First-principles data

* GaAl3P3As (R3m, rhombohedral), lattice parameters set to GaAl3P3Sb values: HSE06 Debye temperature ΘD from the average sound velocity 473.6 K